r²SCAN run on orthorhombic Pt5 V2 W1 in Pbam, No. 55 finished: mean atomic volume = 15 Å3/atom
HSE06 run on Zn₀.₁₁₄Hg₀.₈₈₆Se in F4̄3m, No. 216, random mixed crystal finished: calculated band gap in the presence of spin-orbit coupling = 0.00 eV, calculated bandgap bowing coefficient b = 0.29 eV
r2SCAN+rVV10 run on In2Si2O7 in C2/m, Ge substituting for In, 1 in 6 finished: ΔE_sub = 2.7 eV
r²SCAN run on tetragonal Ir1 La1 P2 Ru1 in I4̄m2, No. 119 finished: La 5d partial density of states at the Fermi level per eV per La atom = 0.50, La 4f partial density of states at the Fermi level per eV per La atom = 0.12, Ru 4d partial density of states at the Fermi level per eV per Ru atom = 0.32, Ir 5d partial density of states at the Fermi level per eV per Ir atom = 0.20, P 3p partial density of states at the Fermi level per eV per P atom = 0.16
r2SCAN+rVV10 run on monoclinic Ce2 Hf1 P6 Sr3 in C2/m, No. 12 finished: mean atomic volume = 25 Å3/atom
HSE06 run on C8H12I2N4Se2 in P-1 finished: calculated min. direct gap = 3.05 eV, calculated band gap in the presence of spin-orbit coupling = 2.81 eV, calculated lowest direct bandgap including spin-orbit interaction = 2.89 eV
r2SCAN+rVV10 run on amorphous Ta-Zr-Al-O (cation ratio Ta:Zr:Al = 64:26:10) (remark: a learned potential made the glass) finished: constant-volume specific heat (harmonic approximation, 100 K) = 0.139 J g⁻¹ K⁻¹, constant-volume specific heat (harmonic approximation, 150 K) = 0.208 J g⁻¹ K⁻¹, constant-volume specific heat (harmonic approximation, 200 K) = 0.263 J g⁻¹ K⁻¹, constant-volume specific heat (harmonic approximation, 250 K) = 0.304 J g⁻¹ K⁻¹, constant-volume specific heat (harmonic approximation, 300 K) = 0.335 J g⁻¹ K⁻¹, constant-volume specific heat (harmonic approximation, 400 K) = 0.376 J g⁻¹ K⁻¹
r²SCAN run on trigonal Am1 O8 Rb3 V2 in P3̄m1, No. 164 finished: μ0M = 0.28 T
r²SCAN run on LaNbPt2Sn2 in Pmn21 finished: E_above_hull = 19 meV atom⁻¹, cohesive energy = 5.57 eV atom⁻¹, calculated density = 10.14 g/cm3, DFT+SOC formation energy = -0.859 eV atom⁻¹
r²SCAN run on monoclinic O6 Se2 Sn1 in P2₁/c, No. 14 finished: effective electron mass at 17° to the a* axis = 0.61 m0, me*[010] = 1.0 m0, electron mass 17° off the c-axis = 2.3 m0
r2SCAN+D3(BJ) run on monoclinic Ba1 La1 O6 Sr1 Ta1 in Cm, No. 8 (remark: doubtful: the cell and its end members may not have kept one structure) finished: alloy formation enthalpy from the C2/m parent compounds Ba₂LaTaO₆ and Sr₂LaTaO₆ = 5.639 meV atom⁻¹
r²SCAN run on monoclinic Ag1 Se5 Y6 in C2/m, No. 12 finished: E_form = -1.7 eV atom⁻¹
r2SCAN+rVV10 shifted to the HSE06 gap run on monoclinic C₆H₁₆N₂O₆ in P2₁, No. 4 finished: photon energy at which the direct absorption coefficient reaches 1 μm⁻¹ = 6.27 eV, calculated optical absorption onset relative to Eg = 0.79 eV, photon energy at which the direct absorption coefficient reaches 10 μm⁻¹ = 6.75 eV, absorption coefficient at 589 nm from direct transitions = 0.00 per μm, ideal solar cell efficiency for a 0.5 μm thick absorber with direct absorption only = 0.0 %
r²SCAN run on Ag2TeS3 in C2/c finished: avg. Bader vol. (Ag) = 18.3 Å³, avg. Bader vol. (Te) = 20.8 Å³, avg. Bader vol. (S) = 22.0 Å³
r²SCAN run on rhombohedral Al3 B6 H4 Li1 O16 in R3m, No. 160 finished: mean atomic volume = 7 Å3/atom
optB88-vdW run on tetragonal Br2 Cl4 Cs1 Ir1 Rb1 in I4̄m2, No. 119 (remark: doubtful: the smearing may have much effect on the result) finished: average DOS within approximately ±0.2 eV of the Fermi level = 1.149 states/eV per atom, largest on-site spin moment = 0.000 μ_B
CHGNet 0.3.0 (machine-learned potential) run on monoclinic La6 S1 Sb3 Se2 in C2/m, No. 12, -3% uniaxial strain along [010] finished: softest optical mode frequency at q = 0 (negative if unstable) = 28.42 cm^-1
r2SCAN + SOC run on rhombohedral Se1 Te2 in R3m, No. 160 (remark: The undoped crystal's own electrons and holes change the coefficient by 10 μV/K or more up to 10¹⁹ per cm³ at 600 K and up to 10²⁰ at 900 K, and the second set's often at heavier doping and lower temperature too. Those values, of which some even have their sign reversed, hang on the gap, and on giving electrons and holes the same relaxation time. r2SCAN usually makes a gap too narrow. HSE06 gives these bands a gap of 0.41 eV) finished: intrinsic a-axis thermopower at 300 K = -105 μV/K, intrinsic a-axis thermopower at 600 K = -66 μV/K, intrinsic a-axis thermopower at 900 K = -56 μV/K, Seebeck coefficient Sc of the undoped material at 300 K = 122 μV/K, Seebeck coefficient Sc of the undoped material at 600 K = 132 μV/K, Seebeck coefficient Sc of the undoped material at 900 K = 110 μV/K
r2SCAN + SOC run on triclinic As3 Ca1 in P1̄, No. 2, holes (remark: The undoped crystal's own electrons and holes change the coefficient by 10 μV/K or more up to 10¹⁹ per cm³ at 300 K, up to 10²⁰ at 600 K and up to 10²⁰ at 900 K, and the second set's often at heavier doping and lower temperature too. Those values, of which some even have their sign reversed, hang on the overlap, and on giving electrons and holes the same relaxation time. r2SCAN can close a real gap) finished: Seebeck coefficient S at T = 600 K and doping concentration 1e+18 cm⁻³ = 1 μV/K, Seebeck coefficient S at T = 600 K and doping concentration 1e+19 cm⁻³ = 21 μV/K, Seebeck coefficient S at T = 600 K and doping concentration 1e+20 cm⁻³ = 128 μV/K, Seebeck coefficient S at T = 600 K and doping concentration 1e+21 cm⁻³ = 61 μV/K
r2SCAN+rVV10 with HSE06 band edges run on GaSb(110) [F4̄3m]/HfO₂(110) [Pca2₁] heterostructure finished: barrier height for holes going from GaSb to HfO₂ = 4.57 eV, barrier height for electrons going from HfO₂ to GaSb = -0.86 eV
r2SCAN+rVV10 run on orthorhombic As1 Ba2 Mg1 Sb1 in Cmc2₁, No. 36 finished: average on-site force constant of Ba = 62 N/m, average on-site force constant of Mg = 66 N/m, average on-site force constant of Sb = 81 N/m, average on-site force constant of As = 70 N/m
r2SCAN+rVV10 and r2SCAN run on monoclinic Hg1 Mg2 Se3 in Cc, No. 9 (remark: signs depend on the cell's orientation) finished: piezoelectric coefficient e11 = 0.23 C/m2, piezoelectric coefficient e12 = -0.22 C/m2, piezoelectric coefficient e13 = 0.00 C/m2, piezoelectric coefficient e15 = 0.16 C/m2, piezoelectric coefficient e24 = 0.17 C/m2, piezoelectric coefficient e26 = -0.21 C/m2
r²SCAN run on Tl2U3NpO12 in R-3m finished: size of the spin moment per neptunium atom with spin-orbit interaction included = 2.39 μ_B, total ms (with SOC) = 2.82 μB per formula unit
r²SCAN run on M-fergusonite DyTaO₄, at 600 K finished: intragrain lattice thermal conductivity along a for a grain size of 100 nm = 3.1 W/(m K), intragranular κ_lat along the b axis (grain size 100 nm) = 2.1 W/(m K), lattice thermal conductivity along the c axis within a single 100 nm grain = 3.0 W/(m K)
r2SCAN+U run on tetragonal F7 Ni2 Rb1 Tl2 in I4/mmm, No. 139 finished: magnetization M = 0.0 μB per atom
r²SCAN run on orthorhombic Ga2 Ti1 Zr1 in Pmmm, No. 47 finished: number of 4p electrons per gallium atom in filled states = 2.3, EF-referenced center of mass of the occupied Ga 4p partial DOS = -3.11 eV
r2SCAN+rVV10 run on tetragonal Pr1 Rb1 Te4 in P4/nbm, No. 125, (001) facet, half a layer of Rb termination above 2 Te, from the bulk band edges (remark: The ionisation energy lies outside the usual range, so it may be wrong; 4f levels left out) finished: surface electron affinity χ = 1.1 eV
r²SCAN run on monoclinic Lu2 Mo1 O6 in C2/c, No. 15 finished: εs = 18
r2SCAN+rVV10 run on MgAu(100) [Pm3̄m]/MgO(100) [Fm3̄m] junction (remark: this method failed a lab check: work of separation) finished: work of separation W_sep = 0.683 J/m²
r2SCAN+U run on orthorhombic Ag1 F4 Fe1 in Pmna, No. 53 finished: mean atomic volume = 14 Å3/atom
r²SCAN run on La2Zn4Al3Ge in P-4m2 finished: avg. Bader vol. (La) = 23.2 Å³, avg. Bader vol. (Zn) = 21.3 Å³, avg. Bader vol. (Al) = 14.8 Å³, avg. Bader vol. (Ge) = 22.9 Å³
r2SCAN+U run on Na2NiO2 in Cmc21 finished: effective mass of holes in the a direction = 1.4 m0, b-axis hole mass mh,b = 12 m0, hole effective mass along the c axis = 28 m0